Simulation summary

potassium yttrium oxide (KYO2) (R-3m) by LAK → enthalpy of formation -3.02 eV per atom
Hf2Si3C2Ge3 (R3m) by PET-MAD-S 1.6 (machine-learned potential) → enthalpy of formation 0.19 eV per atom
AlCuTeS (P-4) by PBEsol → enthalpy of formation -0.51 eV per atom
ScGaO2 (P-1) by r2SCAN → enthalpy of formation -2.70 eV per atom
yttrium molybdenum oxide (Y2MoO6) (C2/c) by r2SCAN0 → enthalpy of formation -3.20 eV per atom
MgPtCm2O6 (P21/c) by r2SCAN → enthalpy of formation -2.62 eV per atom
RhBrCl2 (C2/m) by r2SCAN+rVV10 → enthalpy of formation -0.81 eV per atom
Sr3Au8Sn3 intermetallic (Pnnm) by r2SCAN → enthalpy of formation -0.60 eV per atom
tetragonal YC2 (I4/mmm) by RPA@r2SCAN (remark: doubtful: it includes the strain energy of another functional's geometry) → enthalpy of formation -0.37 eV per atom [experimental value: formation enthalpy -113 kJ/mol (tetragonal, 298 K)]
HfW2Si2C5 (P3m1) by BLYP (remark: doubtful: it includes the strain energy of another functional's geometry) → enthalpy of formation 0.12 eV per atom
ZrCoRuSi2 (I-4m2) by r2SCAN → enthalpy of formation -0.77 eV per atom
C22H10F6 (P21/c) by r2SCAN+rVV10 → enthalpy of formation -0.29 eV per atom
tantalum diselenide (P-1) by r2SCAN+rVV10 → enthalpy of formation -0.92 eV per atom
rock-salt lanthanum nitride (Fm-3m) by PBE+D3 → enthalpy of formation -1.38 eV per atom [experimental value: formation enthalpy -72 kcal/mol (NaCl type)]
ZrN (P-62m) by revTPSS (remark: doubtful: it includes the strain energy of another functional's geometry) → enthalpy of formation -1.52 eV per atom [experimental value: ZrN (Fm-3m): formation enthalpy -364.91 kJ/mol (298 K)]
La6RuAg5 intermetallic (Cmmm) by r2SCAN → enthalpy of formation -0.26 eV per atom
AlC3N3Cl6 (P-1) by r2SCAN+rVV10 → enthalpy of formation -0.60 eV per atom
Fe5Co3 intermetallic (R32) by PET-OMat-S (machine-learned potential) → enthalpy of formation 0.05 eV per atom
ordered In0.5Ga0.5N (I-42d) by HSE06 → enthalpy of formation -0.21 eV per atom
Ca2Rh3Cd (R-3m) by rVV10 → enthalpy of formation -0.41 eV per atom
SrSiP2 (I-42d) by HSEsol → enthalpy of formation -0.79 eV per atom
CsPuMo2O8 (P-3m1) by r2SCAN+U → enthalpy of formation -2.43 eV per atom
CrInF6 (R-3) by r2SCAN (remark: doubtful: it includes the strain energy of another functional's geometry) → enthalpy of formation -2.94 eV per atom
Bi2SiO5 (C2/c) by r2SCAN → enthalpy of formation -1.95 eV per atom
ZrRuH3 (Pm-3m) by r2SCAN+rVV10 → enthalpy of formation -0.25 eV per atom
1T-zirconium diselenide (P-3m1) by revTPSS → enthalpy of formation -1.41 eV per atom
TiTaZn4 (Pmmm) by r2SCAN → enthalpy of formation -0.12 eV per atom
LiHfON (P4/mmm) by r2SCAN → enthalpy of formation -2.36 eV per atom
Sn2C (P21) by r2SCAN → enthalpy of formation 0.10 eV per atom
GaInCd4As2S4 (Cm) by r2SCAN+rVV10 → enthalpy of formation -0.64 eV per atom
erbium iron boride (ErFe2B2) (I4/mmm) by r2SCAN → enthalpy of formation -0.39 eV per atom
ZnZr3N4 (I4/mmm) by r2SCAN+D3(BJ)+SOC → enthalpy of formation -1.56 eV per atom